Calculated properties

Cu2AgPS4 in I-42m, #121
functional: r²SCAN
remark: signs depend on the cell's orientation
lattice-mediated part of the Pockels coefficient r41: 0.66 pm/V
lattice-mediated part of the Pockels coefficient r63: 0.51 pm/V